Simulation summary

r2SCAN+rVV10 predicts that AuAsSe [Pca21] (at 600 K) has a median group speed of heat-carrying modes in the direction of poorest heat conduction of 0.93 km/s and a median phonon lifetime (heat-carrying modes, minimum-κ direction) of 37 ps.
r2SCAN+rVV10 gives hexagonal indium(II) sulfide [No. 194] (at 300 K) a κ-weighted median phonon group velocity for transport along the most conductive direction of 1.5 km/s and a median phonon lifetime (heat-carrying modes, κ$_{max}$ direction) of 39 ps.
DFT-r2SCAN predicts that hexagonal neodymium heptatantalate [No. 188] (at 300 K) has a median group velocity v$_{g}$ of the heat carriers of 2.9 km/s.
DFT-r2SCAN gives SrPtWO6 [P312] (at 300 K) a κ-weighted median phonon group velocity for transport along the most conductive direction of 1.9 km/s and a median phonon lifetime (heat-carrying modes, κ$_{max}$ direction) of 9.1 ps.
DFT-r2SCAN predicts that orthorhombic CuO$_{3}$Y [No. 62] (at 300 K) has a κ-weighted median phonon group velocity for transport along the most conductive direction of 2.8 km/s and a median phonon lifetime (heat-carrying modes, κ$_{max}$ direction) of 7.0 ps.
DFT-r2SCAN predicts that tetragonal Br$_{2}$Cu$_{3}$O$_{4}$Sr$_{2}$ [No. 139] (at 300 K) has a κ-weighted median phonon group velocity for transport along the most conductive direction of 1.9 km/s and a median phonon lifetime (heat-carrying modes, κ$_{max}$ direction) of 4.7 ps.
DFT-r2SCAN gives orthorhombic indium antimonate [No. 65] (at 600 K) a κ-weighted median phonon group velocity for transport along the most conductive direction of 3.4 km/s and a median phonon lifetime (heat-carrying modes, κ$_{max}$ direction) of 5.7 ps.
r2SCAN+rVV10 gives W3MoTe6Se2 [P-6m2] (at 600 K) a κ-weighted median phonon group velocity for transport along the most conductive direction of 1.9 km/s and a median phonon lifetime (heat-carrying modes, κ$_{max}$ direction) of 23 ps.